DFT results

r2SCAN+U predicts that SrFePuO6 (P-31c, #163) has an EFG V_zz (O) of 4.56 ×10²¹ V/m², an oxygen electric field gradient (EFG) asymmetry parameter of 0.76, an O quadrupolar coupling magnitude of 2.83 MHz and a maximum oxygen nuclear quadrupole resonance (NQR) frequency of 0.777 MHz. r2SCAN predicts that WMo2 (Fmmm, #69) has an EFG V_zz (W) of -2.87 ×10²¹ V/m², a tungsten electric field gradient (EFG) asymmetry parameter of 0.98, an EFG V_zz (Mo) of -0.56 ×10²¹ V/m², a molybdenum electric field gradient (EFG) asymmetry parameter of 0.84, a Mo quadrupolar coupling magnitude of 0.300 MHz and a maximum molybdenum nuclear quadrupole resonance (NQR) frequency of 0.082 MHz. r2SCAN+U gives GdAg2CrO4 (P-3m1, #164) an EFG V_zz (Cr) of 2.33 ×10²¹ V/m², a chromium electric field gradient (EFG) asymmetry parameter of 0.00, a Cr quadrupolar coupling magnitude of 8.44 MHz and a maximum chromium nuclear quadrupole resonance (NQR) frequency of 4.22 MHz. r2SCAN gives LaZrGe3 (P6_3/mmc, #194) an EFG V_zz (La) of 3.61 ×10²¹ V/m², a lanthanum electric field gradient (EFG) asymmetry parameter of 0.00, a La quadrupolar coupling magnitude of 18.0 MHz, a maximum lanthanum nuclear quadrupole resonance (NQR) frequency of 3.85 MHz, an EFG V_zz (Zr) of -4.00 ×10²¹ V/m² and a zirconium electric field gradient (EFG) asymmetry parameter of 0.00. r2SCAN gives BaEuAg2Se2F2 (P4mm, #99) an EFG V_zz (Eu) of 8.15 ×10²¹ V/m², a europium electric field gradient (EFG) asymmetry parameter of 0.00, a Eu quadrupolar coupling magnitude of 178 MHz, a maximum europium nuclear quadrupole resonance (NQR) frequency of 53.4 MHz, an EFG V_zz (F) of -1.49 ×10²¹ V/m² and a fluorine electric field gradient (EFG) asymmetry parameter of 0.72. r2SCAN predicts that Co2AuAl3 (P4/mmm, #123) has an EFG V_zz (Co) of 1.24 ×10²¹ V/m², a cobalt electric field gradient (EFG) asymmetry parameter of 0.00, a Co quadrupolar coupling magnitude of 12.6 MHz and a maximum cobalt nuclear quadrupole resonance (NQR) frequency of 2.70 MHz. r2SCAN+U gives SrMg14FeO16 (Pmmm) an EFG V_zz (Sr) of -13.4 ×10²¹ V/m², a strontium electric field gradient (EFG) asymmetry parameter of 0.01, a Sr quadrupolar coupling magnitude of 99.1 MHz, a maximum strontium nuclear quadrupole resonance (NQR) frequency of 16.5 MHz, an EFG V_zz (Fe) of 9.65 ×10²¹ V/m² and an iron electric field gradient (EFG) asymmetry parameter of 0.33. r2SCAN predicts that α-LiPrW2O8 has an EFG V_zz (Li) of -0.22 ×10²¹ V/m², a lithium electric field gradient (EFG) asymmetry parameter of 0.76, a Li quadrupolar coupling magnitude of 0.216 MHz and a maximum lithium nuclear quadrupole resonance (NQR) frequency of 0.118 MHz.